Calculated properties

## rhombohedral KNaSr2Br6 (space group R3, no. 146)
PET-OMAD-S (machine-learned potential) results
volume of the unit cell (hexagonal axes): 1064 Å³
number of formula units Z: 3

## orthorhombic LaInOSe2 (space group Aem2, no. 39)
r²SCAN results
unit-cell volume: 463.7 Å³
number of formula units Z: 4

## tetragonal In4NSb3 (space group I-42m, no. 121)
GGA-PBEsol results
unit cell volume (16 atoms): 455.6 Å³

## rhombohedral FeCoSi4 (space group R-3m, no. 166)
PET-OMat-S (machine-learned potential) results
unit-cell volume (hexagonal axes, Z = 3): 233.9 Å³

## monoclinic Y10PN (space group P2/m, no. 10)
HISS results
volume of the conventional unit cell: 356.9 Å³
number of formula units Z: 1

## orthorhombic Rh2RuTe6 (space group Pbca, no. 61)
r²SCAN+rVV10 results
volume of the unit cell (Z = 4): 805.3 Å³

## trigonal La3In2Al (space group P-3m1, no. 164)
r²SCAN results
cell volume (Z = 1): 179.9 Å³

## tetragonal Sr2Ir2CdSi (space group P4mm, no. 99)
PET-MAD-S 1.6 (machine-learned potential) results
cell volume V (Z = 1): 148.4 Å³
volume per atom: 24.73 Å³

## monoclinic AuAgSn3 (space group C2, no. 5)
MACE-MPA-0 (machine-learned potential) results
cell volume V: 486.4 Å³
number of formula units Z: 4

## triclinic TlInCl4Br2 (space group P1, no. 1)
rVV10 results
volume of the unit cell (Z = 1): 235.6 Å³

## trigonal RbSrSbCl6 (space group P312, no. 149)
r²SCAN+rVV10 results
unit-cell volume (Z = 1): 306.2 Å³

## rock-salt SnTe
rev-vdW-DF2 results
volume of the conventional unit cell: 270.1 Å³
number of formula units Z: 4
volume per atom: 33.77 Å³